Calculated properties

- SnO2 [P321]: r2SCAN unit cell volume 321.6 Å³, number of formula units Z 9, volume per atom 11.91 Å³
- Cu1 Sb2 Tl1 Zn1 [Pmmm, orthorhombic]: PBE cell volume V (5 atoms) 129.4 Å³
- Ni1 Si1 Y1 [Pnma, orthorhombic]: r2SCAN conventional cell volume 203.5 Å³, number of formula units Z 4, volume per atom 16.96 Å³
- Mg2ZrO4 [C2/m]: r2SCAN unit cell volume 180.2 Å³, number of formula units Z 2
- C2 Ga1 Ta3 [P6_3/mmc, hexagonal]: PBEsol conventional cell volume (12 atoms) 155.5 Å³
- PbSb2O6 [R-3m]: MACE-MPA-0 (machine-learned potential) cell volume V (hexagonal axes, 81 atoms) 1098 Å³, volume per atom 13.55 Å³
- Rb2KAt3 [P-3m1]: r2SCAN unit cell volume 313.6 Å³, number of formula units Z 1
- Cs2KInI6 [Fm-3m]: PBEsol conventional cell volume 1873 Å³, number of formula units Z 4, volume per atom 46.83 Å³
- C1 Ge3 Si4 [P-43m, cubic]: GFN1-xTB (tight binding) unit-cell volume (Z = 1) 155.9 Å³
- Pt2 S8 Sn1 Zr1 [C2/m, monoclinic]: PET-OMat-S (machine-learned potential) unit cell volume (24 atoms) 534.7 Å³
- Na-ordered P2-NaCo2O4 [Pmmn, orthorhombic]: r2SCAN+rVV10 volume of the conventional unit cell (Z = 4) 294.3 Å³
- Cd1 Hg1 S2 [Fdd2, orthorhombic]: Stillinger-Weber (force field) cell volume V 799.4 Å³, number of formula units Z 8